HSE06 with spin–orbit coupling gives LaWN3 (R3c) an undoped electrical conductivity over relaxation time along the a axis at 900 K of 0.00013 ×10¹⁸ per Ω m s and a σcc/τ at zero doping and T = 900 K of 0.00015 ×10¹⁸ per Ω m s. HSE06 with spin–orbit coupling predicts that p-type conduction in Sr2As6O11 (P1) has a Seebeck coefficient α for a doping density of 1e+18/cm³ at 900 K of 733 μV/K, a Seebeck coefficient α for a doping density of 1e+19/cm³ at 900 K of 534 μV/K, a Seebeck coefficient α for a doping density of 1e+20/cm³ at 900 K of 336 μV/K and a Seebeck coefficient α for a doping density of 1e+21/cm³ at 900 K of 141 μV/K.